At the phonons alone in r2SCAN, at 300 K level, hexagonal BeY2Si3 in P6/mmm, hexagonal (spin-orbit: if heavy) shows an electron-phonon resistivity ρ_e-ph at T = 300 K of 23.72 μΩ cm and an electronic mean free path ℓ at T = 300 K from r²SCAN, with any spin–orbit coupling correction included of 11.2 nm.